Simulation summary

crystal & space group & theory & energy separation between the spin-up and spin-down valence band maxima [eV] & E$_{CBM}$(opposite spin) − E$_{CBM}$ [eV] \\
\hline
Cs3Gd(PO4)2 & P21 & r²SCAN & 0.03 & 0.46 \\
Ag$_{3}$Mg(AsO$_{4}$)$_{2}$ & #1 & r²SCAN & 0.03 & 1.42 \\